DFT results

B3 magnesium sulfide by PBEsol, with HSE06's band energies -> ambipolar mobility 16.2 cm²/(V s)